Simulation summary

HSE06+SOC gives electrons in STe4Zn5 [Imm2, orthorhombic] a Seebeck coefficient at 900 K (doping 1e+18 per cm³) of -409 μV/K, a Seebeck coefficient at 900 K (doping 1e+19 per cm³) of -223 μV/K and a Seebeck coefficient at 900 K (doping 1e+20 per cm³) of -105 μV/K.